First-principles data

r2SCAN predicts that Os4Sr2GeP3 [Amm2] (9 GPa) has a largest Os–ligand distance in the first coordination shell of 2.450 Å and a volumetric strain of -8.556 %.